DFT results

| Crystal | Symmetry | Functional | Result |
|---|---|---|---|
| ZnAl2GeN4 | I-42m | PBEsol | unit cell volume (16 atoms) 174.0 Å³ |
| BaSrS2O8 | R-3 | HSE06 | unit cell volume (hexagonal axes, 36 atoms) 535.5 Å³ |
| rubidium platinum hydride (RbPtH₂) | No. 63 | PBEsol | unit cell volume (Z = 4) 320.5 Å³; volume per atom 20.03 Å³ |
| W-Cr compound W₄Cr₅ | No. 139 | LDA | unit cell volume (18 atoms) 234.5 Å³; volume per atom 13.03 Å³ |
| LiMoOsAl | F-43m | r2SCAN | unit cell volume 220.2 Å³; number of formula units Z 4 |
| indium aluminum nitride (InAlN₂) | No. 156 | PW91 | unit cell volume (4 atoms) 53.52 Å³ |
| nickel zinc antimonide (NiZnSb) | No. 216 | PBE | unit cell volume 211.2 Å³; number of formula units Z 4 |
| aluminum tin sulfide (Al₂SnS₄) | No. 96 | r2SCAN+rVV10 | unit cell volume 647.9 Å³; number of formula units Z 4 |